DFT results

LaPd2Zn2 (I4/mmm) was studied in HSE06, where its compression modulus equals 90 GPa.
Within r²SCAN, 6H-perovskite Ba3ZnOs2O9 is found to have a modulus of the Os atomic spin moment with SO coupling of 1.03 Bohr magnetons.